Simulation summary

| crystal | space group | method | result |
|---|---|---|---|
| Y3ScGeBiTe2 | Pm | PET-OMat-S (machine-learned potential) | unit cell volume (Z = 1) 226.4 Å³ |
| Nb$_{5}$V$_{2}$ | R-3m | DFT (PBEsol) | cell volume (hexagonal axes, 21 atoms) 341.4 Å³; volume per atom 16.26 Å³ |
| Pt$_{3}$PdS$_{8}$ | R-3m | rev-vdW-DF2 | unit-cell volume (hexagonal axes, 36 atoms) 712.2 Å³; volume per atom 19.78 Å³ |
| VFeP | F-43m | r2SCAN meta-GGA | unit-cell volume (Z = 4) 149.2 Å³ |
| magnesium germanium nitride (MgGeN$_{2}$) | R3m | DFT-LDA | conventional cell volume (hexagonal axes) 139.4 Å³; number of atoms in the cell 12; volume per atom 11.62 Å³ |
| MoCrO$_{6}$ | Pm | PBE+D3(BJ) | volume of the conventional unit cell 119.4 Å³; number of formula units Z 1 |
| VFe$_{2}$S$_{4}$ | Cm | DFT (PBEsol) | volume of the unit cell (14 atoms) 184.4 Å³ |
| NiGeO$_{2}$ | Pnma | HSE06 hybrid DFT | volume of the conventional unit cell (16 atoms) 235.0 Å³ |
| Nd$_{2}$NiO$_{4}$ | I4/mmm | SevenNet-0 (machine-learned potential) | unit cell volume (Z = 2) 192.6 Å³ |
| CsYCr$_{2}$O$_{8}$ | P-3m1 | r2SCAN meta-GGA | unit cell volume 236.6 Å³; number of atoms in the cell 12; volume per atom 19.72 Å³ |
| calcium indium sulfide (CaIn$_{2}$S$_{4}$) | R3m | r²SCAN+D3(BJ) | volume of the conventional unit cell (hexagonal axes) 532.1 Å³; number of atoms in the cell 21 |
| beryllium oxide (BeO) | P6$_{3}$/m | SG4 | volume of the conventional unit cell 97.41 Å³; number of formula units Z 6 |
| GeZrO$_{4}$ | Pmn2$_{1}$ | r2SCAN meta-GGA | cell volume 133.3 Å³; number of atoms in the cell 12 |
| GeSi$_{5}$ | P3m1 | GFN1-xTB (tight binding) | unit-cell volume (Z = 1) 134.0 Å³; volume per atom 22.33 Å³ |
| AgGaO2 | Pna21 | HSE06 hybrid DFT | unit cell volume (Z = 4) 221.0 Å³ |
| ThAu2 | P6/mmm | r²SCAN+rVV10 | unit cell volume 67.02 Å³; number of atoms in the cell 3; volume per atom 22.34 Å³ |